Simulation summary

Task: estimate the r2SCAN result for TlLaMo2O8 in P4/nnc, #126.
Answer: ΔH_f -2.4 eV/atom

Q: What does r2SCAN give for CsK3Au3 in P63/m, #176?
A: The hyperbolic bandwidth is 0.00 eV, the C* is 2, the color coordinate L* is 58, the a* (CIE 1976 L*a*b*) is 1, the color coordinate b* is -2 and the minimum plasma energy over polarizations is 0.76 eV.

Q: What does r2SCAN give for PdTl in Pm-3m?
A: The total magnetic moment per atom is 0.0 Bohr magnetons per atom.

Q: What does r2SCAN give for VNiSn in P63/mmc, #194?
A: The crystallographic density D_x is 8.27 g/cm³, the atomization energy per atom is 4.34 eV/atom and the density of states at the Fermi level is 0.71 per eV per atom.

Q: What does r²SCAN+rVV10 give for Ag2SnSe3 in Cc, #9?
A: The total magnetic moment per atom is 0.0 Bohr magnetons per atom.

Task: estimate the r2SCAN result for Mo in Im-3m (+1.5% shear strain between [110] and [001]).
Answer: ρ(300 K) 5 μΩ cm
In the lab, unstrained Mo (Im-3m) shows a resistivity of 5.2 μΩ cm (293 K).

Task: estimate the GW (G₀W₀@PBE) result for wurtzite AlN in P63mc.
Answer: theoretical energy gap 5.8 eV
As measured, AlN (P63mc) has a band gap of 6.2 eV (2H, 300 K).

Task: estimate the PET-OMat-S+D3(BJ) (machine-learned potential) result for a freestanding sheet of ordered Sb2Se1.5S1.5 in P2/m, #10 (2 layers).
Answer: cleavage energy E_cl 0.3 J m⁻²

Q: What does r2SCAN give for Li2ZnF4 in Cmmm, #65 (remark: without LO-TO splitting)?
A: The highest-frequency Γ mode without LO–TO splitting is 508 1/cm.

Q: What does MS2 give for beta-lithium antimonide (+0.8% biaxial strain in the (001) plane)?
A: The m_h* (harmonic average over directions) is 0.298 m0, the strain energy is 0.297 meV/atom and the mean biaxial stress (tension positive) is 0.346 GPa.

Task: estimate the r2SCAN result for Rb2HfIrO6 in Fm-3m.
Answer: crystallographic density D_x 8.02 g/cm³, atomization energy per atom 5.20 eV/atom and density of states at the Fermi level 0.105 per eV per atom

Q: What does PBE+D3(BJ) give for a freestanding sheet of InSbTe3 in R3m, #160 (2 layers)?
A: The cleavage energy E_cl is 0.5 J m⁻².